First-principles data

Ba₂LuPO₆ in Fm3̄m, +1.6% biaxial strain in the (001) plane
functional: HSE06 hybrid DFT
lowest q = 0 optical phonon frequency ν_opt (minus sign if imaginary): 130.6 cm^-1

Tm6Cu16Al7 in Fm-3m
functional: r2SCAN meta-GGA
volume per atom: 15 Å3/atom

CaZnAs in C2/m
functional: HSE06 + SOC
Seebeck coefficient along the most conductive principal axis at 600 K without doping: 90 μV K⁻¹
Seebeck coefficient along the most conductive principal axis at 900 K without doping: 94 μV K⁻¹
intrinsic thermopower along the second most conductive direction at 600 K: -256 μV K⁻¹
intrinsic thermopower along the second most conductive direction at 900 K: -104 μV K⁻¹
Seebeck coefficient S of the undoped material at 600 K along the principal axis of lowest conductivity: -58 μV K⁻¹
Seebeck coefficient S of the undoped material at 900 K along the principal axis of lowest conductivity: -128 μV K⁻¹

CuAgIn₂Se₂Te₂ in P1
functional: HISS
volume per atom: 29 Å3/atom

MgVN₂ (111) surface in P2/c, MgVN₂ termination above MgVN₂
functional: r2SCAN meta-GGA
direction-averaged surface stress (tensile positive): 3.9 N/m

CuO in P4₂/mmc
functional: r2SCAN meta-GGA
distance to the convex hull: 9 meV atom⁻¹
energy of cohesion: 4.13 eV per atom
mass density: 6.14 g/cm³
observed: CuO (C2/c): cohesive energy 744.8 kJ/mol (298 K), density 6.4 g/cm³ (293 to 298 K)

Ca₃Sn₂ in P4/mbm
functional: r2SCAN meta-GGA
average Bader volume of Ca: 18.1 Å³
average Bader volume of Sn: 51.6 Å³

C₁₃H₁₇BrN₂O in P2₁
functional: r2SCAN+rVV10 shifted to the HSE06 gap
static index of refraction (electronic only): 1.70
high-frequency dielectric constant: 2.91
RI at 589 nm: 1.74
Δn (long-wavelength limit): 0.166
birefringence at a wavelength of 589 nm: 0.187
reciprocal dispersive power: 30